Compound, Space group, Case, Theory, Result
zinc chromite (ZnCr2O4), I4_1/amd, "P_O, 1 of 16 replaced", GGA-PBE, total magnetization of the cell 1 μ_B; highest spin magnetic moment among all atomic sites 2.402 μ_B
full-Heusler Ru2NbGa, -, -, r2SCAN meta-GGA, rms group velocity of electrons at the Fermi energy 4.38 10⁵ m/s
iron oxyhydroxide (FeO(OH)), P2_13, -, r2SCAN meta-GGA, largest altermagnetic band splitting 0.27 eV; average altermagnetic spin splitting 0.049 eV; energy gain of the most stable altermagnetic configuration over the lowest non-altermagnetic one 0.2 meV per magnetic atom
(HNO3)2(Cl2), P21/c, -, r2SCAN+D4, crystallographic density D_x 1.93 g/cm3; decomposition energy (negative if stable) 31 meV per atom